{"formula": "rhombohedral Na₂CdSnCl₆ (sodium cadmium tin chloride)", "sg": "R3", "xc": "G0W0+BSE", "binding energy of the first direct exciton [eV]": 0.762, "optical gap (lowest bright exciton) [eV]": 4.500, "index of refraction n at a wavelength of 589 nm accounting for electron-hole attraction": 1.938}